Computed values

- Zr2Cu3Al in P63/mmc: DFT-r2SCAN volume dependence of the magnetic moment, ∂ln m/∂ln V 1.37, hydrostatic bulk modulus 127 GPa